Simulation summary

Task: estimate the r²SCAN result for the scandium hafnium nitride Sc₅Hf₄N₆ (R3̄m).
Answer: unit cell volume (hexagonal axes) 612.9 Å³ and number of formula units Z 3

Q: What does r²SCAN give for the hafnium silver boride Hf₂Ag₃B₃ (Cmcm)?
A: The unit cell volume (Z = 20) is 2133 Å³.